Formula; Symmetry; Case; Functional; Result
Mg4SnSe6; Cc; F on Se's site, site 4a at 0.12 0.27 0.29; r2SCAN+rVV10 with HSE06 band edges; "(+1/−1) defect level above the top of the valence band 1.44 eV; (+1/−1) defect level below the bottom of the conduction band 1.24 eV"
Co3Ir5Ru4; No. 156; -; r2SCAN+rVV10; largest atomic spin magnetic moment 1.962 μ_B
BeH2; No. 136; (201)-oriented surface; DFT (r2SCAN); surface energy γ 0.1 J m-2
ordered Sr0.5Ca0.5MgAg2; No. 25; biaxial ε∥ = -1.2%, (010) plane; hybrid DFT (HSE06); average DOS within approximately ±0.2 eV of the Fermi level 0.384 states/eV per atom
GeHfMo; No. 62; biaxial ε∥ = +4.5%, (100) plane; DFT (r2SCAN); "average DOS within approximately ±0.4 eV of the Fermi level 0.458 states/eV per atom; E(ε) − E(0) 62.01 meV/atom; average in-plane stress (tensile positive) 12.06 GPa"
AgLaNb2O7; No. 119; -; DFT (r2SCAN); "E_hull 54 meV/atom; energy of cohesion 6.36 eV atom⁻¹; ρ 5.58 g/cm^3"
Sr2Ge3O8; C2/m; Li on Sr's site; r2SCAN with HSE06 band edges; "zero-phonon transition energy for electron capture by the q = 0 defect 3.47 eV; Franck-Condon shift dFC for capture of an electron by a center of charge 0 1.24 eV; mean phonon energy ħω for electron capture at q = 0 63 meV; S (Huang–Rhys, lower bound) for e⁻ capture at q = 0 19.8; classical electron capture barrier ΔEb (initial charge 0) 1.01 eV; photoluminescence peak energy for radiative recombination of a conduction-band electron with the defect in charge state 0 2.24 eV"
LaPdRhY; No. 38; -; DFT (r2SCAN); Fermi-level density of states 0.60 per eV per atom